| formula | symmetry | case | experiment | functional | result |
|---|---|---|---|---|---|
| Mg1 Ni1 O6 Pr2 | P21/c, no. 14 | element: Ni | - | r2SCAN, harmonic | ratio of the frequencies just above and just below the lowest phonon gap in r2SCAN (1 for a gapless spectrum) 1.09; r2SCAN zero-point vibrational energy 66.5 meV atom⁻¹; r²SCAN-calculated S_vib at 298 K 189 J/(mol K); r2SCAN Ni-projected mean phonon frequency ⟨ω⟩ 379 1/cm; nickel mean force constant ⟨F⟩ calculated with r2SCAN 592 N/m; RMS displacement of Ni along one axis at 0 K (r2SCAN) 0.0314 Å |
| WC-type ruthenium monoboride (RuB) | - | - | - | r2SCAN, harmonic | ratio of the frequencies just above and just below the lowest phonon gap in r2SCAN (1 for a gapless spectrum) 1.36; r2SCAN zero-point vibrational energy 72.5 meV atom⁻¹; r²SCAN-calculated S_vib at 298 K 31.6 J/(mol K) |
| Sc1 Zn3 | P63/mmc, no. 194 | - | - | r2SCAN+rVV10, harmonic | ratio of the frequencies just above and just below the lowest phonon gap in r2SCAN (1 for a gapless spectrum) 1.14; r2SCAN zero-point vibrational energy 28.4 meV atom⁻¹; r²SCAN-calculated S_vib at 298 K 141.2 J/(mol K) |
| Pt1 Sc1 Zn1 | Cmcm, no. 63 | - | - | r2SCAN, harmonic | ratio of the frequencies just above and just below the lowest phonon gap in r2SCAN (1 for a gapless spectrum) 1.14; r2SCAN zero-point vibrational energy 27.8 meV atom⁻¹; r²SCAN-calculated S_vib at 298 K 108.3 J/(mol K) |
| Sc8Sb4S3 | C2/m | - | - | r2SCAN, harmonic | ratio of the frequencies just above and just below the lowest phonon gap in r2SCAN (1 for a gapless spectrum) 1.08; r2SCAN zero-point vibrational energy 31.0 meV atom⁻¹; r²SCAN-calculated S_vib at 298 K 510 J/(mol K) |
| Be2 Hg1 Te3 | Pmn21, no. 31 | - | - | r2SCAN+rVV10, harmonic | ratio of the frequencies just above and just below the lowest phonon gap in r2SCAN (1 for a gapless spectrum) 2.2; r2SCAN zero-point vibrational energy 38.6 meV atom⁻¹; r²SCAN-calculated S_vib at 298 K 212.4 J/(mol K) |
| cubic double perovskite strontium aluminum tantalate (Sr2AlTaO6) | - | - | - | r2SCAN, harmonic | ratio of the frequencies just above and just below the lowest phonon gap in r2SCAN (1 for a gapless spectrum) 1.16; r2SCAN zero-point vibrational energy 65.1 meV atom⁻¹; r²SCAN-calculated S_vib at 298 K 203 J/(mol K) |
| K2 O2 Zn1 | Ibam, no. 72 | - | - | r2SCAN+rVV10, harmonic | ratio of the frequencies just above and just below the lowest phonon gap in r2SCAN (1 for a gapless spectrum) 1.08; r2SCAN zero-point vibrational energy 42.0 meV atom⁻¹; r²SCAN-calculated S_vib at 298 K 146.5 J/(mol K) |
| K1 O3 W1 | Pm-3m, no. 221 | - | - | r2SCAN+rVV10, harmonic | ratio of the frequencies just above and just below the lowest phonon gap in r2SCAN (1 for a gapless spectrum) 1.13; r2SCAN zero-point vibrational energy 66.4 meV atom⁻¹; r²SCAN-calculated S_vib at 298 K 91.5 J/(mol K); r2SCAN octahedral tilt mode frequency (negative if imaginary) 206 1/cm |
| Gd1 O4 Pa1 | I41/amd, no. 141 | - | - | harmonic phonons (r2SCAN, with PBEsol's Born charges) | ratio of the frequencies just above and just below the lowest phonon gap in r2SCAN (1 for a gapless spectrum) 1.01; r2SCAN zero-point vibrational energy 59.0 meV atom⁻¹; r²SCAN-calculated S_vib at 298 K 127.8 J/(mol K); C_v (r2SCAN, harmonic, T = 298 K) 120.6 J/(mol K) |
| titanium monosulfide (TiS) | P63/mmc, no. 194 | - | standard entropy = 56.48 J/(mol K) (298 K) | r2SCAN, harmonic | ratio of the frequencies just above and just below the lowest phonon gap in r2SCAN (1 for a gapless spectrum) 1; r2SCAN zero-point vibrational energy 48.3 meV atom⁻¹; r²SCAN-calculated S_vib at 298 K 45.0 J/(mol K) |
| N1 Sn2 Th1 | P4/nmm, no. 129 | - | - | r2SCAN+rVV10, harmonic | ratio of the frequencies just above and just below the lowest phonon gap in r2SCAN (1 for a gapless spectrum) 1.65; r2SCAN zero-point vibrational energy 34.3 meV atom⁻¹; r²SCAN-calculated S_vib at 298 K 148.4 J/(mol K) |
| Ga5 Sb3 Ta2 Ti2 | P2, no. 3 | element: Sb | - | r2SCAN+rVV10, harmonic | ratio of the frequencies just above and just below the lowest phonon gap in r2SCAN (1 for a gapless spectrum) 1.05; r2SCAN zero-point vibrational energy 29.5 meV atom⁻¹; r²SCAN-calculated S_vib at 298 K 409 J/(mol K); r2SCAN Sb-projected mean phonon frequency ⟨ω⟩ 147 1/cm; antimony mean force constant ⟨F⟩ calculated with r2SCAN 175 N/m; RMS displacement of Sb along one axis at 0 K (r2SCAN) 0.0332 Å |
| Hf3 Mg1 N4 | R-3m, no. 166 | element: Mg | - | r2SCAN, harmonic | ratio of the frequencies just above and just below the lowest phonon gap in r2SCAN (1 for a gapless spectrum) 1.07; r2SCAN zero-point vibrational energy 62.5 meV atom⁻¹; r²SCAN-calculated S_vib at 298 K 164.8 J/(mol K); r2SCAN Mg-projected mean phonon frequency ⟨ω⟩ 285 1/cm; magnesium mean force constant ⟨F⟩ calculated with r2SCAN 123 N/m; RMS displacement of Mg along one axis at 0 K (r2SCAN) 0.0512 Å |
| Mn2CoB2 | P4/mbm | - | - | r2SCAN, harmonic | ratio of the frequencies just above and just below the lowest phonon gap in r2SCAN (1 for a gapless spectrum) 1.51; r2SCAN zero-point vibrational energy 67.9 meV atom⁻¹; r²SCAN-calculated S_vib at 298 K 84.5 J/(mol K); harmonic ρc_v(298 K) from r2SCAN 3.485 MJ/(m³·K) |
| As1 O5 Ta1 | C2, no. 5 | - | - | r2SCAN, harmonic | ratio of the frequencies just above and just below the lowest phonon gap in r2SCAN (1 for a gapless spectrum) 1.09; r2SCAN zero-point vibrational energy 75.7 meV atom⁻¹; r²SCAN-calculated S_vib at 298 K 134.4 J/(mol K) |